Calculated properties

1. SrVO3 [P-1, triclinic]: r2SCAN+U vibrational contribution to the entropy at 50 K 9.5 J/(mol K), vibrational contribution to the entropy at 100 K 31.5 J/(mol K), vibrational contribution to the entropy at 200 K 74.0 J/(mol K), vibrational contribution to the entropy at 298 K 109.0 J/(mol K), vibrational contribution to the entropy at 600 K 184.0 J/(mol K), vibrational contribution to the entropy at 1000 K 244.5 J/(mol K)
2. Ca2NiN2 [I4/mmm]: r2SCAN constant-volume heat capacity at 50 K 13.5 J/(mol K), constant-volume heat capacity at 100 K 48.5 J/(mol K), constant-volume heat capacity at 200 K 86.5 J/(mol K), constant-volume heat capacity at 298 K 102.0 J/(mol K), constant-volume heat capacity at 600 K 117.5 J/(mol K), constant-volume heat capacity at 1000 K 122.0 J/(mol K)
3. Ni3Sn2Sb [Cmcm, orthorhombic]: PBEsol+DMFT Sommerfeld coefficient 7.182 mJ/(mol K²)
4. BeNi2Si [P4/mmm, tetragonal]: PBEsol+DMFT Sommerfeld coefficient 3.944 mJ/(mol K²)
5. Cr5Ir [P4/mmm], +1.5% biaxial strain in the (001) plane: PBEsol+DMFT Sommerfeld coefficient 20.568 mJ/(mol K²)
6. Rh4Ni [C2/m, monoclinic]: PBEsol+DMFT Sommerfeld coefficient 24.575 mJ/(mol K²)
7. TaNi2Pd [I4/mmm, tetragonal]: r2SCAN formation energy relative to the convex hull 65 meV atom⁻¹, cohesive energy per atom 5.66 eV/atom, density of states at the Fermi energy 0.35 per eV per atom, band value of the electronic specific heat coefficient 3.32 mJ/(mol K²), volumetric mass density 12.8 g/cc, ΔEf with SOC -0.326 eV/atom
8. ordered Ga2CS0.5Se0.5 [I-4, tetragonal]: PBEsol min. optical phonon freq. at Γ (imag. as negative) 102.5 1/cm, mean high-frequency relative permittivity 8.543, average linear CTE at room temperature 5.843 ppm/K, thermodynamic Grüneisen parameter γth at room temperature 0.906, constant-pressure heat capacity (Cp) at room temperature 81.76 J/(mol K), entropy at 298.15 K 96.12 J/(mol K)
9. Ba2ZnS3 [Pnma, orthorhombic]: r2SCAN+rVV10 constant-volume heat capacity at 50 K 49.8 J/(mol K), constant-volume heat capacity at 100 K 97.8 J/(mol K), constant-volume heat capacity at 200 K 132.0 J/(mol K), constant-volume heat capacity at 298 K 141.0 J/(mol K), constant-volume heat capacity at 600 K 147.6 J/(mol K), constant-volume heat capacity at 1000 K 148.8 J/(mol K)
10. Pd6GaSn [P4/mmm, tetragonal]: r2SCAN formation energy relative to the convex hull 37 meV atom⁻¹, cohesive energy per atom 4.30 eV/atom, density of states at the Fermi energy 0.71 per eV per atom, band value of the electronic specific heat coefficient 13.44 mJ/(mol K²), volumetric mass density 11.18 g/cc, ΔEf with SOC -0.464 eV/atom
11. CoPd2Sb8 [P-1]: PBEsol+DMFT Sommerfeld coefficient 11.21 mJ/(mol K²)
12. Sc2MgAg6 [C2/m, monoclinic]: r2SCAN formation energy relative to the convex hull 52 meV atom⁻¹, cohesive energy per atom 3.19 eV/atom, density of states at the Fermi energy 0.49 per eV per atom, band value of the electronic specific heat coefficient 10.44 mJ/(mol K²), volumetric mass density 7.62 g/cc